Cu5Te2Se2 (C2/m) | r²SCAN | ρλ product along the least favorable axis: 34.5 ×10⁻¹⁶ Ω m²
orthorhombic BiMg<sub>2</sub>IrO<sub>8</sub> (Cmmm, orthorhombic) | r²SCAN | ρλ product along the least favorable axis: 151 ×10⁻¹⁶ Ω m²
LaRhZn (C2/m) | r²SCAN | ρλ product along the least favorable axis: 19.5 ×10⁻¹⁶ Ω m²
TiAu6In2 (C2/m) | r²SCAN | ρλ product along the least favorable axis: 18.9 ×10⁻¹⁶ Ω m²
Sr2GaSi (Amm2) | r²SCAN | ρλ product along the least favorable axis: 173 ×10⁻¹⁶ Ω m²
monoclinic K<sub>5</sub>TeO<sub>6</sub> (C2/m, monoclinic) | r²SCAN | ρλ product along the least favorable axis: 185 ×10⁻¹⁶ Ω m² | spin polarisation of the current: -100 %
orthorhombic Y<sub>3</sub>PtCu<sub>3</sub> (Imm2, orthorhombic) | r²SCAN | ρλ product along the least favorable axis: 18.2 ×10⁻¹⁶ Ω m²
rhombohedral Sc<sub>2</sub>MgAu<sub>4</sub>Ga (R-3m, rhombohedral) | r²SCAN | ρλ product along the least favorable axis: 16.2 ×10⁻¹⁶ Ω m²
monoclinic ScZrTi<sub>2</sub>N<sub>4</sub> (P2/m, monoclinic) | r²SCAN | ρλ product along the least favorable axis: 9.33 ×10⁻¹⁶ Ω m²
monoclinic CoPdTe<sub>4</sub> (C2/m, monoclinic) | r2SCAN+rVV10 | ρλ product along the least favorable axis: 33.6 ×10⁻¹⁶ Ω m²
hexagonal LaNiIr (P-6m2, hexagonal) | r²SCAN | ρλ product along the least favorable axis: 53.0 ×10⁻¹⁶ Ω m²
tetragonal LiCrAl<sub>6</sub> (P4/mmm, tetragonal) | r²SCAN | ρλ product along the least favorable axis: 24.9 ×10⁻¹⁶ Ω m²
V4SiAs2 (I4/mcm) | r²SCAN | ρλ product along the least favorable axis: 30.6 ×10⁻¹⁶ Ω m²
monoclinic La<sub>2</sub>Ni<sub>3</sub>Si<sub>2</sub> (P2<sub>1</sub>/c, monoclinic) | r²SCAN | ρλ product along the least favorable axis: 41.2 ×10⁻¹⁶ Ω m²
orthorhombic La<sub>2</sub>Pd<sub>3</sub>P (Fmmm, orthorhombic) | r²SCAN | ρλ product along the least favorable axis: 81.5 ×10⁻¹⁶ Ω m²
orthorhombic La<sub>5</sub>Sn (Cmmm, orthorhombic) | r²SCAN | ρλ product along the least favorable axis: 19.1 ×10⁻¹⁶ Ω m² | spin polarisation of the current: 1 %
orthorhombic Ta<sub>3</sub>Ru<sub>5</sub> (Pbam, orthorhombic) | r²SCAN | ρλ product along the least favorable axis: 34.2 ×10⁻¹⁶ Ω m²
orthorhombic CaZn<sub>2</sub>Ga (Amm2, orthorhombic) | r²SCAN | ρλ product along the least favorable axis: 25.2 ×10⁻¹⁶ Ω m²
orthorhombic Ta<sub>2</sub>Nb<sub>10</sub>InSn<sub>3</sub> (Pmmm, orthorhombic) | r²SCAN | ρλ product along the least favorable axis: 14.2 ×10⁻¹⁶ Ω m²
tetragonal Sc<sub>2</sub>PtSi<sub>2</sub> (P4/mbm, tetragonal) | r²SCAN | ρλ product along the least favorable axis: 39.0 ×10⁻¹⁶ Ω m²
orthorhombic NbMn<sub>2</sub>Co<sub>3</sub> (Cmmm, orthorhombic) | r²SCAN | ρλ product along the least favorable axis: 25.8 ×10⁻¹⁶ Ω m² | spin polarisation of the current: 52 %
La3Al2Si2 (C2/m) | r²SCAN | ρλ product along the least favorable axis: 34.2 ×10⁻¹⁶ Ω m²
Ba2Au3GaSn4 (P-4m2) | r²SCAN | ρλ product along the least favorable axis: 47.5 ×10⁻¹⁶ Ω m²
hexagonal YbNi<sub>4</sub>B (P6/mmm, hexagonal) | r²SCAN | ρλ product along the least favorable axis: 24.9 ×10⁻¹⁶ Ω m²